Compound	Symmetry	Case	Theory	Remark	Result
amorphous silicon calcium yttrium oxynitride (Ca/(Si+Ca+Y) = 0.17, Y/(Si+Ca+Y) = 0.11, N/(N+O) = 0.33)	-	-	r²SCAN+rVV10	a learned potential made the glass	vibrational entropy (300 K) 1.76 k_B per atom; zero-point vibrational energy 95.7 meV atom⁻¹
BNiO3	R-3c, rhombohedral	-	r²SCAN+U	-	distance to the convex hull 80 meV atom⁻¹; total density of states (TDOS) at E_F 0.20 per eV per atom; unenhanced Sommerfeld coefficient γ 2.35 mJ/(mol K²); density ρ 4.64 g/cm3
V-Fe compound V3Fe	Pm-3n, cubic	-	r2SCAN	-	molar heat capacity at constant volume at 50 K 10.4 J/(mol K); molar heat capacity at constant volume at 100 K 45.2 J/(mol K); molar heat capacity at constant volume at 200 K 79.6 J/(mol K); molar heat capacity at constant volume at 298 K 90.0 J/(mol K); molar heat capacity at constant volume at 600 K 97.2 J/(mol K); molar heat capacity at constant volume at 1000 K 98.8 J/(mol K)
MoPd4Cu	Pmmm	-	r2SCAN	-	distance to the convex hull 22 meV atom⁻¹; cohesive energy 4.39 eV/atom; total density of states (TDOS) at E_F 0.57 per eV per atom; unenhanced Sommerfeld coefficient γ 8.10 mJ/(mol K²); density ρ 11.24 g/cm3
Ag6AuSb	P4/mmm	-	r2SCAN	-	distance to the convex hull 45 meV atom⁻¹; cohesive energy 2.89 eV/atom; total density of states (TDOS) at E_F 0.29 per eV per atom; unenhanced Sommerfeld coefficient γ 5.52 mJ/(mol K²); density ρ 10.95 g/cm3; formation energy with SOC 0.016 eV/atom
ordered VS0.5Se1.5	Pmm2, orthorhombic	-	PBEsol+DMFT	-	electronic specific-heat coefficient γ 15.141 mJ/(mol K²)
Sc-Pd-Zn compound ScPd5Zn4	P4/mmm, tetragonal	-	r2SCAN	-	distance to the convex hull 34 meV atom⁻¹; cohesive energy 3.69 eV/atom; total density of states (TDOS) at E_F 0.29 per eV per atom; unenhanced Sommerfeld coefficient γ 6.7 mJ/(mol K²); density ρ 9.47 g/cm3
Bi2IrO6 (bismuth iridium oxide)	Pc, monoclinic	-	r2SCAN	-	distance to the convex hull 16 meV atom⁻¹; cohesive energy 4.24 eV/atom; total density of states (TDOS) at E_F 0.07 per eV per atom; unenhanced Sommerfeld coefficient γ 1.62 mJ/(mol K²); density ρ 10.04 g/cm3; formation energy with SOC -0.954 eV/atom
Cu3PSe4	P-43m, cubic	-	r2SCAN	-	average linear thermal expansion coefficient at room temperature 11.62 10⁻⁶/K; mode-averaged Grüneisen parameter at room temperature 1.290; molar heat capacity at constant pressure and 300 K 192.40 J/(mol K); S at 298.15 K 294.64 J/(mol K)
Sr5PtIn2	Pbam	-	r2SCAN	-	distance to the convex hull 56 meV atom⁻¹; cohesive energy 2.96 eV/atom; total density of states (TDOS) at E_F 0.51 per eV per atom; unenhanced Sommerfeld coefficient γ 9.60 mJ/(mol K²); density ρ 4.75 g/cm3; formation energy with SOC -0.513 eV/atom
Ag2PdIrF8 (silver palladium iridium fluoride)	P-1, triclinic	-	r2SCAN	-	vibrational contribution to the entropy at 50 K 62 J/(mol K); vibrational contribution to the entropy at 100 K 144 J/(mol K); vibrational contribution to the entropy at 200 K 276 J/(mol K); vibrational contribution to the entropy at 298 K 372 J/(mol K); vibrational contribution to the entropy at 600 K 564 J/(mol K); vibrational contribution to the entropy at 1000 K 713 J/(mol K)
Ta-Ni-Cu compound Ta2Ni9Cu	P4/mmm, tetragonal	-	r2SCAN	-	distance to the convex hull 14 meV atom⁻¹; cohesive energy 5.35 eV/atom; total density of states (TDOS) at E_F 0.44 per eV per atom; unenhanced Sommerfeld coefficient γ 12.6 mJ/(mol K²); density ρ 11.41 g/cm3; formation energy with SOC -0.217 eV/atom
amorphous Nb47Ti47Si6 oxide	-	-	r²SCAN+rVV10	a learned potential made the glass	vibrational entropy (300 K) 2.20 k_B per atom; zero-point vibrational energy 74.8 meV atom⁻¹
V-Sn compound V2Sn	I4/mmm, tetragonal	biaxially strained by +3% in the (001) plane	PBEsol+DMFT	-	electronic specific-heat coefficient γ 6.333 mJ/(mol K²)
CoPd	Pmma	-1.5% biaxial strain in the (001) plane	PBEsol+DMFT	-	electronic specific-heat coefficient γ 77.96 mJ/(mol K²)
LaFePdSb2 (lanthanum iron palladium antimonide)	P4/nmm, tetragonal	-	PBEsol+DMFT	-	electronic specific-heat coefficient γ 15.795 mJ/(mol K²)
TiCrCo2	P4/mmm	-	r2SCAN	-	distance to the convex hull 5 meV atom⁻¹; cohesive energy 4.60 eV/atom; total density of states (TDOS) at E_F 0.32 per eV per atom; unenhanced Sommerfeld coefficient γ 3.04 mJ/(mol K²); density ρ 7.28 g/cm3
Nb4ZnSnC2 (niobium zinc tin carbide)	P-6m2, hexagonal	-	r2SCAN	-	distance to the convex hull 57 meV atom⁻¹; cohesive energy 6.15 eV/atom; total density of states (TDOS) at E_F 0.52 per eV per atom; unenhanced Sommerfeld coefficient γ 9.76 mJ/(mol K²); density ρ 7.92 g/cm3; formation energy with SOC -0.443 eV/atom
ScHf2Zr	R3m	-	r2SCAN	-	distance to the convex hull 74 meV atom⁻¹; cohesive energy 5.55 eV/atom; total density of states (TDOS) at E_F 1.31 per eV per atom; unenhanced Sommerfeld coefficient γ 12.40 mJ/(mol K²); density ρ 8.85 g/cm3; formation energy with SOC 0.055 eV/atom
La3Ni8Au	R3m	-	r2SCAN	-	distance to the convex hull 80 meV atom⁻¹; cohesive energy 4.65 eV/atom; total density of states (TDOS) at E_F 0.54 per eV per atom; unenhanced Sommerfeld coefficient γ 15.1 mJ/(mol K²); density ρ 9.70 g/cm3; formation energy with SOC -0.281 eV/atom
SrNi5Sb2 (strontium nickel antimonide)	Immm, orthorhombic	-	r2SCAN	-	distance to the convex hull 175 meV atom⁻¹; cohesive energy 3.95 eV/atom; total density of states (TDOS) at E_F 0.88 per eV per atom; unenhanced Sommerfeld coefficient γ 16.56 mJ/(mol K²); density ρ 7.78 g/cm3; formation energy with SOC -0.182 eV/atom
Mg-Zn-In compound Mg12ZnIn3	P4/mmm, tetragonal	-	r2SCAN	-	distance to the convex hull 15 meV atom⁻¹; cohesive energy 1.91 eV/atom; total density of states (TDOS) at E_F 0.35 per eV per atom; unenhanced Sommerfeld coefficient γ 13.4 mJ/(mol K²); density ρ 3.37 g/cm3
AuSnF3 (gold tin fluoride)	P-1, triclinic	-	PET-MAD, harmonic, on a structure that the potential relaxed and DFT didn't	-	first phononic band gap edge ratio from a machine-learned interatomic potential (upper/lower, 1 when there is no gap) 1.31; zero-point energy from a machine-learned potential 40.5 meV atom⁻¹; S_vib (298 K, MLIP) 165.0 J/(mol K)
Sr-Co-Zn compound SrCo2Zn3	P6/mmm, hexagonal	-	r2SCAN	-	distance to the convex hull 166 meV atom⁻¹; cohesive energy 2.61 eV/atom; total density of states (TDOS) at E_F 0.33 per eV per atom; unenhanced Sommerfeld coefficient γ 4.68 mJ/(mol K²); density ρ 6.49 g/cm3